First-principles data

Compound & Symmetry & System & Functional & Result & expt. \\
\hline
(10-10)-oriented hexagonal In3Mg3Pt2Rh surface & P-62m, hexagonal & film 6.7 angstroms in thickness & PBEsol+DMFT & electronic specific heat coefficient Cel/T 11.520 mJ/(mol K²) & - \\
cubic NbO & Pm-3m, cubic & uniaxially strained by -0.5% along [111] & PBEsol+DMFT & electronic specific heat coefficient Cel/T 2.566 mJ/(mol K²) & unstrained NbO (ordered defect NaCl, Pm-3m): Sommerfeld coefficient 2.48 mJ/(mol K²) \\
FrLiPo & P4/nmm & - & r²SCAN+rVV10 & heat capacity at constant volume (50 K) 43.2 J/(mol K); heat capacity at constant volume (100 K) 57.3 J/(mol K); heat capacity at constant volume (200 K) 68.7 J/(mol K); heat capacity at constant volume (298 K) 71.7 J/(mol K); heat capacity at constant volume (600 K) 74.1 J/(mol K); heat capacity at constant volume (1000 K) 74.4 J/(mol K) & - \\
tetragonal FeMnTa4V2 & P4/mmm, tetragonal & - & PBEsol+DMFT & electronic specific heat coefficient Cel/T 16.904 mJ/(mol K²) & - \\
inverse trirutile Cr2WO6 & P42/mnm & - & r²SCAN+U & heat capacity at constant volume (50 K) 12.6 J/(mol K); heat capacity at constant volume (100 K) 48.6 J/(mol K); heat capacity at constant volume (200 K) 118.8 J/(mol K); heat capacity at constant volume (298 K) 160.2 J/(mol K); heat capacity at constant volume (600 K) 204.3 J/(mol K); heat capacity at constant volume (1000 K) 216.9 J/(mol K) & - \\
tetragonal Ta8W & I4/mmm, tetragonal & - & r²SCAN & heat capacity at constant volume (50 K) 88.2 J/(mol K); heat capacity at constant volume (100 K) 171.0 J/(mol K); heat capacity at constant volume (200 K) 208.8 J/(mol K); heat capacity at constant volume (298 K) 217.8 J/(mol K); heat capacity at constant volume (600 K) 222.3 J/(mol K); heat capacity at constant volume (1000 K) 224.1 J/(mol K) & - \\
cubic Mn2TiW & Fm-3m, cubic & - & r²SCAN & cohesion energy 4.86 eV atom⁻¹; electronic DOS g(EF) 0.25 per eV per atom; unrenormalized Sommerfeld coefficient γ0 2.32 mJ/(mol K²); ρ_calc 10.89 g/cm^3; formation energy with SOC -0.075 eV atom⁻¹ & - \\
monoclinic Cs2Mg(SCN)4·2H2O & C2/c, monoclinic & - & r²SCAN+rVV10 & vib. entropy (50 K) 82 J/(mol K); vib. entropy (100 K) 197 J/(mol K); vib. entropy (200 K) 378 J/(mol K); vib. entropy (298 K) 512 J/(mol K); vib. entropy (600 K) 788 J/(mol K); vib. entropy (1000 K) 1014 J/(mol K) & - \\